First-principles data

| compound | symmetry | system | method | result |
|---|---|---|---|---|
| Hf2Zn | I4/mcm | - | r2SCAN | shortest Zn–Zn distance 2.41 Å; distance between the nearest hafnium and zinc atoms 2.90 Å |
| Zn3GaAlSe6 | R3 | - | r2SCAN | 11 component of the elastic stiffness tensor in Voigt notation 78.0 GPa; 12 component of the elastic stiffness tensor in Voigt notation 30.4 GPa; 13 component of the elastic stiffness tensor in Voigt notation 23.2 GPa; 33 component of the elastic stiffness tensor in Voigt notation 108 GPa; 44 component of the elastic stiffness tensor in Voigt notation 23.5 GPa; 14 component of the elastic stiffness tensor in Voigt notation 0.0 GPa |
| magnesium dititanate (110) (Cmcm) on a Ca3VN3(100) (Cmcm) substrate | - | - | r2SCAN+rVV10 | work per unit area to separate the interface into two free surfaces 1.18 J m-2; shortest film–substrate distance 1.93 Å; interface dipole 1.60 eV |
| CsGaS2-mC16 | C2/c | - | G0W0 from r2SCAN | one-shot GW band gap 5.21 eV |
| Tl2AgU2Te6 | C2/m | - | r2SCAN+rVV10 | DOS effective mass md* of the conduction band 1.8 m₀; effective density of states at the conduction band edge at 300 K 6.1e+19 per cm³; spacing of the two lowest conduction bands in the spin channel of the CBM 0.04 eV; hole effective mass mh* 4.2 m₀; hole DOS effective mass 4.2 m₀; effective DOS Nv (T = 300 K) 2.2e+20 per cm³ |
| SrCa5Cd4 | P4/mmm | - | r2SCAN | distance between the nearest calcium and cadmium atoms 3.29 Å; shortest Sr–Sr distance 3.86 Å |
| ScNbP2 | R3m | - | SCAN | electronic density of states near the Fermi level (within about 0.2 eV) 0.071 states/eV per atom |
| CrGa4 | Im-3m | (111) surface, no spin | r2SCAN | electron work function 4.35 eV |